We ran r²SCAN on Y(CN2)F (#11) and found that its computed slope of the minimum direct gap vs. ln(V/V0) is 1.85 eV and its hydrostatic bulk modulus is 74.2 GPa.